| Crystal | Space group | Case | Theory | Remark | Energy of defect formation with the Fermi level at the gap centre [eV] |
|---|---|---|---|---|---|
| beta-AgVO3 | Cm | Ti on V's site, site 2a at 0.42 0 0.64, in equilibrium with the phases into which the crystal would decompose | r²SCAN with HSE06 band edges | - | 0.81 |
| Rh2HgSe4 | #227 | antisite Hg on the Rh sublattice (HgRh), at the defect's most favorable μ limit | r²SCAN with HSE06 band edges | further charges may be stable | 1.45 |
| aragonite-type lead carbonate | - | O-site vacancy (VO), position 8d, fractional coordinates 0.09, 0.04, 0.82, growth limit with the lowest E_form for this defect | r²SCAN with HSE06 band edges | further charges may be stable | 1.59 |
| kesterite SnZnCuAgSe4 | - | Mg atom occupying a Cu lattice site (MgCu), at the defect's most favorable μ limit | r²SCAN+rVV10 with HSE06 band edges | - | 0.26 |
| Na2HgO2 | I4/mmm | O vacancy, in the growth that favours it most | r²SCAN with HSE06 band edges | further charges may be stable | 0.34 |
| BeMgS2 | #122 | Li atom occupying a Mg lattice site (LiMg), at the defect's most favorable μ limit | r²SCAN with HSE06 band edges | - | -0.14 |
| Bi2Ca6AsP | #14 | P-site vacancy (VP), at the defect's most favorable μ limit | r²SCAN+rVV10 with HSE06 band edges | - | 1.48 |
| wurtzite aluminum arsenide | - | Al-site vacancy (VAl), at the defect's most favorable μ limit | r²SCAN with HSE06 band edges | further charges may be stable | 2.47 |
| potassium tetrabromoindate | #52 | Sn atom occupying an In lattice site (SnIn), at the defect's most favorable μ limit | r²SCAN+rVV10 with HSE06 band edges | - | 0.95 |
| WYN3 | #11 | antisite N on the W sublattice (NW), in equilibrium with the competing phases the host would decompose into | r²SCAN with HSE06 band edges | - | 8.28 |
| Bi4Au3La3 | #220 | Au-site vacancy (VAu), at the defect's most favorable μ limit | r²SCAN+rVV10 with HSE06 band edges | - | 0.29 |
| NdB3O6 | C2/c | Cl on O's site, site 8f at 0.2 0.41 0.5, in the growth that favours it most | r²SCAN with HSE06 band edges | - | 1.93 |
| β-barium hexafluorozirconate | - | antisite Zr on the Ba sublattice (ZrBa), at the defect's most favorable μ limit | r²SCAN with HSE06 band edges | - | -2.87 |
| Pb2NbO2(SeO3)2Cl | P21 | N on O's site, site 2a at 0.44 0.22 0.37, in the growth that favours it most | r²SCAN with HSE06 band edges | further charges may be stable | 3.82 |
| Ba5Se4S | Immm | Se on S's site, in the growth that favours it most | r²SCAN+rVV10 with HSE06 band edges | Its formation energy is below zero at every Fermi level, so either the crystal takes up this defect in bulk, or a competing phase that would limit it isn't listed | -0.16 |
| ZnCdTe2 | #156 | interstitial H (H_i), at the defect's most favorable μ limit | r²SCAN+rVV10 with HSE06 band edges | - | 2.08 |
| Sn2ZnMgAs4 | #82 | Li atom occupying a Mg lattice site (LiMg), at the defect's most favorable μ limit | r²SCAN+rVV10 with HSE06 band edges | - | 0.50 |
| tetragonal potassium bifluoride | - | K-site vacancy (VK), at the defect's most favorable μ limit | r²SCAN with HSE06 band edges | further charges may be stable | -0.93 |
| Mg4Bi2O9 | #165 | interstitial H (H_i), in equilibrium with the competing phases the host would decompose into | r²SCAN with HSE06 band edges | further charges may be stable | 0.17 |
| olivine-type calcium thiosilicate | - | vanadium atom occupying a Ca lattice site, Wyckoff 4c, x = 0.23, y = 0.25, z = 0.48, in the chemical potential limit that most favors the defect | r²SCAN with HSE06 band edges | - | 0.77 |
| Li3AlF6 | Pna21 | O on F's site, site 4a at 0.01 0.41 0.66, in the growth that favours it most | r²SCAN with HSE06 band edges | - | 1.16 |
| In4Sc2O9 | #165 | F atom occupying an O lattice site (FO), 12g site at (0.04, 0.36, 0.92), under growth conditions most favorable to the defect | r²SCAN with HSE06 band edges | - | -0.67 |
| Ga2Zn3CdAg2S8 | #1 | F atom occupying a S lattice site (FS), lattice site 1a (0.85 0.82 0.74), growth environment most favourable for its incorporation | r²SCAN with HSE06 band edges | - | 1.26 |
| Zn2CdTe3 | #9 | Li atom occupying a Cd lattice site (LiCd), at the defect's most favorable μ limit | r²SCAN+rVV10 with HSE06 band edges | - | -0.06 |